| Crystal | Space group | Case | Method | Result |
|---|---|---|---|---|
| CeSmO2Cl2 | P4mm | - | r2SCAN+U | heat of formation -3.49 eV/atom |
| SnAt2 | - | sheet, two layers, turned 180°, At over At | DFT-HSE06 | ionisation energy 5.65 eV |